First-principles data

compound	symmetry	method	field gradient's asymmetry (Se)
GeBSe4	No. 88	r2SCAN+rVV10	0.77